Compound	Space group	System	Theory	Result	measured
Pd3Pt5	P4/mmm	-	r2SCAN meta-GGA	stiffness coefficient c11 349 GPa; stiffness coefficient c12 160 GPa; stiffness coefficient c13 199 GPa; stiffness coefficient c33 279 GPa; stiffness coefficient c44 75.0 GPa; stiffness coefficient c66 40.2 GPa	-
triclinic Sn15FeBi16O56	P-1, No. 2	-	r2SCAN meta-GGA	density 8.34 g/cc; energy relative to competing phases 20 meV atom⁻¹; cohesive energy per atom 4.43 eV atom⁻¹	-
hexagonal Cu2Mg3Ca	P6/mmm, No. 191	-	r2SCAN meta-GGA	3d orbital population per Cu atom (occupied states) 9.9; DOS-weighted average of E − EF over occupied Cu 3d states -2.98 eV	-
cubic PbNiZr	F-43m, No. 216	-	the relaxation of a second structure type (r2SCAN)	DFT bandgap change ΔEg on going to the ZrBeSi-type phase -0.46 eV; volume change on transformation to the ZrBeSi-type structure -6.5 %	-
K2Cr3Cl2F6	P21/c	-	r2SCAN+U	stiffness coefficient c46 -8.1 GPa	-
monoclinic CeSrRb2O4	P2/m, No. 10	-	r2SCAN meta-GGA	stiffness coefficient c46 1.4 GPa	-
cubic AlCu3	Pm-3m, No. 221	fixed Ni3Al cell	EAM (force field)	G_VRH 33.13 GPa; Young's modulus E in the Hill approximation 86.19 GPa; elastic stiffness constant C11 90.50 GPa; elastic stiffness constant C12 62.94 GPa; elastic stiffness constant C44 58.75 GPa; polycrystalline Poisson's ratio ν (Hill average) 0.301	unstrained AlCu3 (bcc, Im-3m): Young's modulus = 81.4 GPa (polycrystal, 873 K)
tetragonal PdK4O4	I4/m, No. 87	-	r2SCAN meta-GGA	Fermi-level DOS projected onto Pd 4d orbitals (per eV per Pd atom) 1.29; Fermi-level DOS projected onto O 2p orbitals (per eV per O atom) 0.78	-